DFT results

According to vdW-DF-cx, TaHfTeSSe₂ (space group Pm, monoclinic) has a density of states within about 0.4 eV of the Fermi energy of 0.453 states/eV per atom.

According to r2SCAN+rVV10, Pt₁₂FeHf₃ (space group P4/mmm, tetragonal) has a density of states within about 0.4 eV of the Fermi energy of 0.387 states/eV per atom, a spin polarization around the Fermi energy of -24.40 % and a largest local spin magnetic moment μ_spin of 3.710 μB.